Calculated properties

[r2SCAN] tetragonal Au1 Ba2 (space group No. 139): conventional cell volume (6 atoms) = 251.5 Å³